When δ-strontium metasilicate is calculated with DFT (r2SCAN) (remark: without LO-TO splitting), the highest-frequency Γ mode without LO–TO splitting is 1036 cm⁻¹. When NiZnNa2F6 (P21/c) is calculated with r2SCAN+U, the mean atomic volume is 11.4 Å3/atom. We ran DFT (r2SCAN) on Ga2Au2YSr (P-3m1) and found that its imaginary dielectric function ε_2 (interband only) at 0.5 eV is 23, its imaginary dielectric function ε_2 (interband only) at 0.75 eV is 11, its imaginary dielectric function ε_2 (interband only) at 1 eV is 14, its imaginary dielectric function ε_2 (interband only) at 1.25 eV is 17, its imaginary dielectric function ε_2 (interband only) at 1.5 eV is 25 and its imaginary dielectric function ε_2 (interband only) at 2 eV is 15. When PbZrO3(100) on top of BAs(110) is calculated with r2SCAN+rVV10, the ideal work of separation (W_sep) is 0.67 J/m^2, the shortest nearest-neighbor distance across the interface is 1.40 angstrom and the interface dipole Δ is -1.17 eV. When BiSbS3 (C2/m) (lattice fixed to that of BiSbSe3) is calculated with HSE06+D3, the mean NN distance is 2.511 angstrom and the mean first-shell distance ⟨R⟩ for the S site is 2.786 angstrom. When Al2SbP (I-42d) (temperature: 600 K) is calculated with r2SCAN+rVV10, the lattice contribution to the thermal conductivity along a within one grain of size 100 nm is 5.3 W/(m K), the lattice contribution to the thermal conductivity along b within one grain of size 100 nm is 5.3 W/(m K) and the single-grain lattice thermal conductivity κ_l (c axis, 100 nm grain) is 4.9 W/(m K). When ZnSnAs2(110)/AlInP2(100) [zincblende (110)] is calculated with r2SCAN+rVV10 with HSE06 band edges (remark: not checked against measurements), the valence-band offset (ZnSnAs2 minus AlInP2) is 0.79 eV and the conduction-band offset (ZnSnAs2 minus AlInP2) is -0.75 eV. We ran r2SCAN + SOC on Ga2Cu4MnMg (P4/mmm) and found that its μ_orb of Cu (spins ∥ c) is 0.002 Bohr magnetons and its orbital moment of Cu for a-axis magnetisation is 0.002 Bohr magnetons. When Ca5Si2N6 (C2/c) is calculated with GW (G0W0@r2SCAN), the calculated energy gap is 3.77 eV. We ran DFT (r2SCAN) on AlTaMg2B8 (P6/mmm) and found that its N(E_F) is 0.16 per eV per atom. When an Y atom occupying a Ba lattice site in AuLaBaTeSe2 (Cmcm) is calculated with DD-RSH-CAM (remark: further charges may be stable), the E(-/+) - E_VBM is 1.61 eV and the E_CBM - E(-/+) is 0.32 eV. We ran hybrid DFT (HSE06) on AlTi5Sb2 (I4/mcm) and found that its DOS near E_F (about ±0.4 eV) is 0.557 states/eV per atom. We ran DFT (r2SCAN) on GaCoNiRu (F-43m) and found that its calculated energy gap is 0.00 eV. When Sn substituting for Te in stannite Cu2HgSiTe4 (I-42m) (1 in 16) is calculated with hybrid DFT (HSE06), the calculated E_gap (HOMO-LUMO) is 0.000 eV. We ran DFT (r2SCAN) on PuYBaO6 (P-31c) and found that its N_v at room temperature is 1.1e+20 cm^-3, its spacing between the uppermost valence band and the next one of like spin is 0.07 eV and its energy distance to the opposite-spin VBM is 0.13 eV. We ran r2SCAN+rVV10 on P63mc MoN(10-10) on I4/mmm Ba2ZrO4(001) and found that its shortest nearest-neighbor distance across the interface is 2.25 angstrom and its interface dipole Δ is 3.26 eV.